formula; space group; functional; result
W2RuSi3; P3; r²SCAN; unit cell volume (48 atoms) 668.2 Å³
Ta8N; P4_2/mnm; r²SCAN; "unit cell volume 299.1 Å³; number of atoms in the cell 18"
RbH2SeI; Pmma; r2SCAN+D3(BJ)-ATM; "unit cell volume 320.3 Å³; number of formula units Z 2"
Y2SSe2; P-6m2; MACE-MPA-0 (machine-learned potential); "unit cell volume 151.9 Å³; number of formula units Z 1; volume per atom 30.37 Å³"